pyrochlore Y2Ge2O7 (Fd-3m) / derived from AMSET without the carriers' screening of phonons (r²SCAN's bands fitted to HSE06's, with spin-orbit coupling), and from the phonons' Boltzmann equation (r²SCAN) / ZT_max (n-type, T = 900 K, κph scaled from 300 K): 0.076